DFT results

GaₓMo₁₋ₓP (x = 0.625) (F4̄3m, No. 216), statistically disordered mixed crystal by DFT-r2SCAN (remark: The cell didn't keep the structure that is given, since its atoms lie 0.36 Å (rms) from their sites, so its values are those of a distorted form) → mean lengths of the given structures bonds (Ga–P) 2.37 Å, mean lengths of the given structures bonds (Mo–P) 2.41 Å